Computed values

Calculations on Bi2Si2O7 in C2/m (+0.5% biaxial strain in the (001) plane) with HSE yield a distance from Si to its farthest first-shell neighbor of 1.647 Å and an out-of-plane strain normal to (001) of -0.614 %.